Q: What does DFT (PBE) give for CdBr₂Cl₄ (space group P2/m)?
A: The net magnetic moment is 0.00 μB per formula unit.